Calculated properties

When BaRhIrSi$_2$ in I$\bar{4}$m2, #119 is calculated with DFT (r2SCAN), the average QTAIM charge of Ba is 1.30 e, the average QTAIM charge of Rh is -0.90 e, the average QTAIM charge of Ir is -1.67 e and the average QTAIM charge of Si is 0.64 e.